Simulation summary

formula	space group	functional	remark	cell volume V [Å³]	number of atoms in the cell
CSiGe	Cm	SevenNet-0 (machine-learned potential)	doubtful: it relaxed to a cell whose proportions differ from the given one's by over 8%	171.2	12